1. half-Heusler CoNbGe, calculated at 300 K: r2SCAN frequency at 50% cumulative lattice thermal conductivity 136 cm^-1, frequency at 90% cumulative lattice thermal conductivity 219 cm^-1